Within r2SCAN meta-GGA, Pa3Hg (space group #123) is found to have a states at Fermi level with spin-orbit coupling of 1.66 per eV per atom.

Within r2SCAN meta-GGA, Cu2ZnSnS3Se (space group #1) is found to have a lowest optical phonon at the zone centre (negative if imaginary) of 70.43 cm⁻¹.

Within r2SCAN meta-GGA, Al4TiO8 (space group C2/m) (at 300 K) is found to have a frequency below which heat is carried (50%) of 126 cm-1 and a frequency below which heat is carried (90%) of 331 cm-1.

Y6As2TeSe3 (space group C2/m) was studied in r2SCAN+rVV10, where its formation energy equals -1.93 eV/atom.

A (111) slab of Fe5Ga3 (space group #65) was studied in r2SCAN meta-GGA, where its work function equals 4.34 eV.

Within r2SCAN meta-GGA, Sc3RhInGa2Ge2 (space group Amm2) is found to have an electrons per atom (filled shells, In 5p) of 2.3, a band centre from the Fermi level (filled shells, In 5p) of -4.00 eV, an electrons per atom (filled shells, Ga 4s) of 1.1, a band centre from the Fermi level (filled shells, Ga 4s) of -7.44 eV, an electrons per atom (filled shells, Ga 4p) of 2.3 and a band centre from the Fermi level (filled shells, Ga 4p) of -4.05 eV.

Within r2SCAN + spin-orbit coupling, MnH2I2 (space group #12) is found to have a spin magnetisation of 0.44 T.

Within r2SCAN meta-GGA, Ca2MgPtAl3Ge2 (space group #38) is found to have a resistivity times mean free path along worst axis of 26.0 ×10⁻¹⁶ Ω m².

Pd2MnIn (space group #47) was studied in r2SCAN meta-GGA, where its net magnetic moment equals 0.00 μB/atom.

CaAuSb (space group #186) (+2.4% uniaxial strain along [1-100], other dimensions held) was studied in PET-OMat-S (machine-learned potential) (remark: without LO-TO splitting), where its highest zone-center phonon frequency equals 185 cm-1.

Within r2SCAN meta-GGA, PrCrGe3 (space group P63/mmc) is found to have a mean on site force constant (Pr) of 91 N/m, a mean on site force constant (Cr) of 125 N/m and a mean on site force constant (Ge) of 121 N/m.

Ag2Ni3(HPO4)(PO4)2 (space group Ima2) was studied in r2SCAN+U, where its hole mass (along b) equals 1.5 m_e and its hole mass (along c) equals 2.6 m_e.